CuAl3P2Se2 (No. 115), temperature: 300 K; DFT (r2SCAN); median phonon MFP for thermal transport 55 nm; median speed of heat-carrying phonons 2.6 km/s; median relaxation time of heat-carrying phonons 22 ps